Within HSE06, Al₄S₇Sr (space group C2/c) is found to have a unit-cell volume of 1173 Å³ and a number of formula units Z of 4.

As₂Fe₂H₂O₈Zn (space group C2/m) was studied in r2SCAN+U, where its volume of the conventional unit cell equals 380.1 Å³ and its number of formula units Z equals 2.

GaMn₂O₆Ta (space group R3) was studied in r2SCAN+U, where its cell volume (hexagonal axes, Z = 3) equals 328.5 Å³.

Within r2SCAN+rVV10, GaGeCl (space group Cmcm) is found to have a unit cell volume (Z = 4) of 289.3 Å³.

K3Sc2H9 (space group P63/m) was studied in r2SCAN, where its unit-cell volume (28 atoms) equals 649.3 Å³.

Ag₂BaS₂Se₂Si (space group Fmm2) was studied in optB88-vdW, where its unit cell volume (32 atoms) equals 810.2 Å³.

Within r2SCAN, Zr2Fe3Ni (space group R-3m) is found to have a cell volume (hexagonal axes, Z = 3) of 261.2 Å³.

K₂Te (space group Fm3̄m) was studied in PBEsol, where its cell volume equals 527.3 Å³ and its number of atoms in the cell equals 12.

As₂Ni₂Zr (space group I4/mmm) was studied in AM05, where its conventional cell volume (10 atoms) equals 146.1 Å³.

Within rVV10, C24H15F6O8PTe8 (space group P-1) is found to have a unit-cell volume of 817.9 Å³ and a number of formula units Z of 1.

Within PBE, LiBeH3 (space group C2/c) is found to have a volume of the unit cell (40 atoms) of 314.8 Å³.

Y16AlSi31 (space group Fmm2) was studied in r2SCAN, where its cell volume V (Z = 4) equals 3686 Å³.

Within r2SCAN, FeO₃Y (space group R3̄c) is found to have a volume of the unit cell (hexagonal axes, 30 atoms) of 341.5 Å³.

Cu₂Ni (space group Fm3̄m) was studied in PBE, where its volume of the unit cell equals 165.8 Å³ and its number of atoms in the cell equals 12.

Within SevenNet-0 (machine-learned potential), AgCuSi (space group P6̄m2) (remark: doubtful: it relaxed to a cell whose proportions differ from the given one's by over 8%) is found to have a volume of the unit cell of 46.14 Å³ and a number of atoms in the cell of 3.

Within PBE, BaCl₅Ga (space group P4/nbm) is found to have a conventional cell volume (Z = 2) of 458.1 Å³.